DFT results

| formula | space group | theory | remark | result |
|---|---|---|---|---|
| thallium niobate | Pm-3m, cubic | r2SCAN | - | total magnetic moment 0.00 μB per formula unit |
| ZrC2N4 | Pbca | r2SCAN+rVV10 | - | net magnetic moment 0.00 μB/formula unit |
| NiCoS4 | P2_1/c, monoclinic | r2SCAN | - | magnetic moment 1.00 μB/formula unit |
| Cs2Cu2Cl3Br3 | Cm | SCAN | another spin order may be lower | total spin moment 2.0 μB per formula unit |